At the r2SCAN+DMFT at 600 K with no U on the anions, paramagnetic, from the conductivity under 0.5 eV level, Ti₈N₅ (P4̄m2) shows an effective plasma frequency ωp from the DMFT optical spectral weight below 0.5 eV of 3.95 eV.